Simulation summary

* rhombohedral Ga7P5Sb2 [R3m, rhombohedral], on the lattice of In7P5Sb2: DFT-r2SCAN lowest zone-center optical phonon frequency (negative if imaginary) 32.31 cm⁻¹
* tetragonal La3Ga2 [I4/mmm, tetragonal], +3% biaxial strain in the (001) plane, other dimensions held: DFT-r2SCAN lowest zone-center optical phonon frequency (negative if imaginary) 39.14 cm⁻¹
* ZrTaRu2 [P4/mmm]: HISS lowest zone-center optical phonon frequency (negative if imaginary) 112.2 cm⁻¹
* cubic CrO2 [Pa-3, cubic]: DFT-PBEsol lowest zone-center optical phonon frequency (negative if imaginary) 205.8 cm⁻¹
* tetragonal V5Cr [P4/mmm, tetragonal], on the lattice of Ta5Cr: PET-OMat-S (machine-learned potential) lowest zone-center optical phonon frequency (negative if imaginary) 23.31 cm⁻¹
* L12 Pt3Ag [Pm-3m], +0.8% uniaxial strain along [001]: EAM (force field) lowest zone-center optical phonon frequency (negative if imaginary) 99.75 cm⁻¹
* monoclinic LiGeTaO5 [C2/c, monoclinic]: DFT-PBEsol lowest zone-center optical phonon frequency (negative if imaginary) -42.25 cm⁻¹, relative permittivity ε_r (electronic contribution, averaged over directions) 4.169, mean long-wavelength refractive index 2.042
* trigonal GeSi3 [P-3m1, trigonal]: GFN1-xTB (tight binding) lowest zone-center optical phonon frequency (negative if imaginary) 57.72 cm⁻¹
* rhombohedral CdZn4Se2Te3 [R3m, rhombohedral], +2% uniaxial strain along [1-100]: Stillinger-Weber (force field) lowest zone-center optical phonon frequency (negative if imaginary) 32.51 cm⁻¹
* tetragonal Mn2B [I4/mcm, tetragonal], +2% biaxial strain in the (100) plane, other dimensions held: DFT-HSE06 lowest zone-center optical phonon frequency (negative if imaginary) -145.0 cm⁻¹
* NbW4 [I4/mmm]: DFT-PBEsol lowest zone-center optical phonon frequency (negative if imaginary) 107.0 cm⁻¹, phonon resistivity ρ_ph perpendicular to c at T = 300 K 4.132 μΩ cm, phonon contribution to the c-axis resistivity at 300 K 5.100 μΩ cm, electron-phonon interaction constant lambda 0.161, mean free path l_e of conduction electrons at 300 K 28.41 nm
* tetragonal Fr2MoOBr5 [I4mm, tetragonal], on the lattice of Fr2MoOCl5: DFT-PBEsol lowest zone-center optical phonon frequency (negative if imaginary) 13.69 cm⁻¹
* ZrNbFe2 [P4/mmm]: DFT-r2SCAN lowest zone-center optical phonon frequency (negative if imaginary) 107.8 cm⁻¹
* trigonal ZnS [P3m1, trigonal], +2% biaxial strain in the (10-10) plane, other dimensions held: PET-MAD-S 1.6 (machine-learned potential) lowest zone-center optical phonon frequency (negative if imaginary) 27.26 cm⁻¹
* orthorhombic ZnBiI [Cmcm, orthorhombic]: BEEF-vdW lowest zone-center optical phonon frequency (negative if imaginary) 31.33 cm⁻¹
* orthorhombic Cu2GeTe3 [Imm2, orthorhombic], +2% biaxial strain in the (010) plane, other dimensions held: PET-MAD-S 1.6 (machine-learned potential) lowest zone-center optical phonon frequency (negative if imaginary) 53.18 cm⁻¹
* monoclinic Li2MgThTe4 [P2/m, monoclinic]: DFT-HSE06 lowest zone-center optical phonon frequency (negative if imaginary) 44.29 cm⁻¹
* cubic Fr2LuInI6 [Fm-3m, cubic]: SOGGA11 lowest zone-center optical phonon frequency (negative if imaginary) -53.90 cm⁻¹, relative permittivity ε_r (electronic contribution, averaged over directions) 2.866, mean long-wavelength refractive index 1.693, birefringence Δn (n_e − n_o) 0.000
* double perovskite Ba2ScNbO6 [Fm-3m, cubic]: DFT-PBEsol lowest zone-center optical phonon frequency (negative if imaginary) 81.63 cm⁻¹, mean κ_lat (T = 300 K) 5.929 W m⁻¹ K⁻¹, direction-averaged lattice contribution to the thermal conductivity at 300 K with every element isotopically pure 5.942 W m⁻¹ K⁻¹
* trigonal Hf3SSe3Te2 [P3m1, trigonal]: r2SCAN+rVV10 lowest zone-center optical phonon frequency (negative if imaginary) 17.30 cm⁻¹
* Cu2InGaSe2Te2 [C2], +3% biaxial strain in the (001) plane: PET-OMAD-S (machine-learned potential) lowest zone-center optical phonon frequency (negative if imaginary) 53.72 cm⁻¹
* BaSr3Hg4In4 [Pm], on the lattice of BaSr3Zn4In4: DFT-PBEsol lowest zone-center optical phonon frequency (negative if imaginary) 42.01 cm⁻¹
* Cd4SiGeO8 [F-43m]: DFT-PBEsol lowest zone-center optical phonon frequency (negative if imaginary) 54.72 cm⁻¹, birefringence Δn (n_e − n_o) 0.000
* SrMgBiH [P4/nmm]: DFT (LDA) lowest zone-center optical phonon frequency (negative if imaginary) 64.91 cm⁻¹